First-principles data

compound & space group & system & functional & result \\
\hline
PtZn4 & I4/m & - & r²SCAN & resistivity ρ at 300 K 10.6 micro-ohm cm \\
R3m GeTe(11-20) on Pnma Ca2Si(011) & - & - & r2SCAN+rVV10 & W$_{sep}$ 1.64 J m-2; shortest interatomic distance across the interface 2.34 Å; interface dipole barrier 2.40 eV \\
MgZn$_3$Se$_4$ & I$\bar{4}$2m & temperature: 300 K & r²SCAN & third- to second-order force ratio F$_3$/F$_2$ in percent at classical thermal displacements 22; 4ph percentage of the scattering rate of heat-carrying modes 15; off-diagonal contribution to lattice thermal conductivity in percent 1 \\
BaFe$_2$(P$_2$O$_7$)F$_2$ & Pmmn & (021) surface plane, top layer O (out of OF), then 2 O, F (out of OF) and P & r2SCAN+U & calculated surface band gap 2.83 eV \\